Computed values

The (01-11) surface of YCu2P2 (space group P-3m1) was studied in learned potential, on a structure that it relaxed and DFT didn't, where its MLIP adsorption energy of H (MLIP-relaxed structure, no DFT relaxation) equals -0.22 eV, its CH3 adsorption energy E_ads by machine-learned force field (MLFF-optimised geometry, not re-optimised with DFT) equals 0.36 eV and its MLIP-predicted ΔE_H* − ΔE_CH3* on a structure relaxed with the MLIP only equals -0.59 eV.